Computed values

PBE0 gives the Ga_Mg-Li_Mg complex in rock salt MgO a donor level (+/0) above Ev of 0.41 eV and a transition level (0/2-) above Ev of 6.48 eV.
hybrid DFT (HSE06) predicts that Cl_O in GeO in Pca21 (remark: further charges may be stable) has a transition level (+/-) above Ev of 1.73 eV and a transition level (+/-) below Ec of 0.98 eV.
r2SCAN with HSE06 band edges gives H_i in SrCaF4 in R-3m a transition level (+/-) above Ev of 5.88 eV and a transition level (+/-) below Ec of 3.16 eV.
DD-RSH-CAM predicts that P_Si in pseudowollastonite-type SrSiO3 (site 4e at 0 0.83 0.25) has a transition level (+/-) above Ev of 6.94 eV and a transition level (+/-) below Ec of 1.99 eV.